Calculated properties

With r²SCAN, we obtain for monoclinic MnPd₁₀ in No. 12 a unit cell volume of 328.5 Å³, a number of formula units Z of 2 and a volume per atom of 14.93 Å³.